First-principles data

## Ca6Zn5Al [Cmmm]
DFT (r2SCAN) results
convex hull distance ΔE<sub>hull</sub>: 33 meV/atom
cohesive energy: 2.18 eV/atom
DOS at the Fermi level: 0.60 per eV per atom
γ<sub>band</sub>: 17.2 mJ/(mol K²)
density ρ: 3.34 g/cm3

## Pd<sub>3</sub>YbB [Pm-3m, cubic]
DFT (r2SCAN) results
convex hull distance ΔE<sub>hull</sub>: 148 meV/atom
cohesive energy: 4.71 eV/atom
DOS at the Fermi level: 1.55 per eV per atom
γ<sub>band</sub>: 18.30 mJ/(mol K²)
density ρ: 10.7 g/cm3
energy of formation including the spin-orbit interaction: -0.616 eV/atom

## In<sub>3</sub>ZrY<sub>12</sub> [P4/mmm, tetragonal]
DFT (r2SCAN) results
convex hull distance ΔE<sub>hull</sub>: 64 meV/atom
cohesive energy: 4.11 eV/atom
DOS at the Fermi level: 0.82 per eV per atom
γ<sub>band</sub>: 31.0 mJ/(mol K²)
density ρ: 5.31 g/cm3

## Ca<sub>6</sub>SbO<sub>8</sub> [Fm-3m, cubic]
DFT (r2SCAN) results
convex hull distance ΔE<sub>hull</sub>: 83 meV/atom
cohesive energy: 5.36 eV/atom
DOS at the Fermi level: 0.16 per eV per atom
γ<sub>band</sub>: 5.9 mJ/(mol K²)
density ρ: 3.71 g/cm3
energy of formation including the spin-orbit interaction: -2.841 eV/atom

## cubic BiBaO<sub>3</sub> [Fm-3m, cubic]
DFT (r2SCAN) results
convex hull distance ΔE<sub>hull</sub>: 21 meV/atom
cohesive energy: 4.54 eV/atom
DOS at the Fermi level: 0.03 per eV per atom
γ<sub>band</sub>: 0.40 mJ/(mol K²)
density ρ: 7.84 g/cm3
energy of formation including the spin-orbit interaction: -1.875 eV/atom
measured: BiBaO3 (orthorhombic): density = 7.88 g/cm³

## Ca<sub>6</sub>PS<sub>4</sub> [Cmcm, orthorhombic]
DFT (r2SCAN) results
convex hull distance ΔE<sub>hull</sub>: 53 meV/atom
cohesive energy: 4.56 eV/atom
DOS at the Fermi level: 0.04 per eV per atom
γ<sub>band</sub>: 1.1 mJ/(mol K²)
density ρ: 2.47 g/cm3

## Fe<sub>4</sub>Ag<sub>3</sub>CaO<sub>12</sub> [Im-3, cubic]
r²SCAN+U results
convex hull distance ΔE<sub>hull</sub>: 28 meV/atom
DOS at the Fermi level: 0.21 per eV per atom
γ<sub>band</sub>: 9.8 mJ/(mol K²)
density ρ: 6.06 g/cm3

## Ta6NbW2 [C2/m]
DFT (r2SCAN) results
convex hull distance ΔE<sub>hull</sub>: 12 meV/atom
cohesive energy: 7.83 eV/atom
DOS at the Fermi level: 0.97 per eV per atom
γ<sub>band</sub>: 20.52 mJ/(mol K²)
density ρ: 16.28 g/cm3
energy of formation including the spin-orbit interaction: -0.042 eV/atom

## Ni<sub>3</sub>Co [Pmmm, orthorhombic]
DFT (r2SCAN) results
convex hull distance ΔE<sub>hull</sub>: 10 meV/atom
cohesive energy: 4.67 eV/atom
DOS at the Fermi level: 1.02 per eV per atom
γ<sub>band</sub>: 9.60 mJ/(mol K²)
density ρ: 9.24 g/cm3

## Bi<sub>3</sub>Y<sub>5</sub>S [P6<sub>3</sub>/mcm, hexagonal]
r²SCAN+rVV10 results
convex hull distance ΔE<sub>hull</sub>: 0.0 meV/atom
cohesive energy: 4.90 eV/atom
DOS at the Fermi level: 0.55 per eV per atom
γ<sub>band</sub>: 11.79 mJ/(mol K²)
density ρ: 7.76 g/cm3
energy of formation including the spin-orbit interaction: -1.273 eV/atom

## Al<sub>3</sub>Ir<sub>2</sub>Rh [P4/mmm, tetragonal]
DFT (r2SCAN) results
convex hull distance ΔE<sub>hull</sub>: 1 meV/atom
cohesive energy: 6.16 eV/atom
DOS at the Fermi level: 0.21 per eV per atom
γ<sub>band</sub>: 2.94 mJ/(mol K²)
density ρ: 11.79 g/cm3
energy of formation including the spin-orbit interaction: -1.063 eV/atom

## Zn<sub>5</sub>PdY<sub>2</sub> [Cmcm, orthorhombic]
DFT (r2SCAN) results
convex hull distance ΔE<sub>hull</sub>: 40 meV/atom
cohesive energy: 2.95 eV/atom
DOS at the Fermi level: 0.43 per eV per atom
γ<sub>band</sub>: 8.16 mJ/(mol K²)
density ρ: 6.86 g/cm3

## AlPtAu<sub>2</sub> [P4mm, tetragonal]
DFT (r2SCAN) results
convex hull distance ΔE<sub>hull</sub>: 114 meV/atom
cohesive energy: 4.47 eV/atom
DOS at the Fermi level: 0.28 per eV per atom
γ<sub>band</sub>: 2.60 mJ/(mol K²)
density ρ: 15.94 g/cm3
energy of formation including the spin-orbit interaction: -0.427 eV/atom

## Co<sub>6</sub>MnAs<sub>4</sub> [P-6m2, hexagonal]
DFT (r2SCAN) results
convex hull distance ΔE<sub>hull</sub>: 78 meV/atom
cohesive energy: 4.04 eV/atom
DOS at the Fermi level: 0.42 per eV per atom
γ<sub>band</sub>: 10.9 mJ/(mol K²)
density ρ: 8.46 g/cm3

## PtPdNi<sub>2</sub>Te<sub>6</sub> [R3, rhombohedral]
DFT (r2SCAN) results
convex hull distance ΔE<sub>hull</sub>: 84 meV/atom
cohesive energy: 3.50 eV/atom
DOS at the Fermi level: 0.43 per eV per atom
γ<sub>band</sub>: 10.1 mJ/(mol K²)
density ρ: 8.44 g/cm3
energy of formation including the spin-orbit interaction: -0.222 eV/atom

## AuLiPo [F-43m, cubic]
DFT (r2SCAN) results
convex hull distance ΔE<sub>hull</sub>: 9 meV/atom
cohesive energy: 2.89 eV/atom
DOS at the Fermi level: 0.10 per eV per atom
γ<sub>band</sub>: 0.69 mJ/(mol K²)
density ρ: 9.41 g/cm3
energy of formation including the spin-orbit interaction: -0.454 eV/atom